First-principles data

When a (001)-oriented surface of Tutton salt Rb2Mn(SO4)2·6H2O (terminated by H (out of OH2) over half a plane of H, OH (out of OH2) and 2 O, from the bulk band edges) is calculated with r²SCAN+U, the surface ionization energy is 5.4 eV.

We ran DFT (r2SCAN) on In2 La3 Sc1 (Ibam) and found that its saturation magnetisation μ_0M_s is 0.13 T and its spin polarisation P(EF) is 75 %.

When As2 Bi2 Ga1 In3 (Pmm2) is calculated with PET-OMAD-S (machine-learned potential) (remark: metallic, and in good metals electrons carry most of the heat; the lattice part leaves out scattering by electrons, so may be too high), the lowest optical-branch frequency at the BZ center (negative for an imaginary mode) is 30.63 cm-1, the lattice thermal conductivity (κxx + κyy + κzz)/3 at 300 K is 2.893 W m-1 K-1 and the orientation-averaged phonon thermal conductivity at 300 K for isotopically pure material is 2.895 W m-1 K-1.

We ran DFT (r2SCAN) on S1 Tc1 Te1 (F-43m) and found that its ε1 at 633 nm is 13 and its imaginary part of the dielectric function at 633 nm is 17.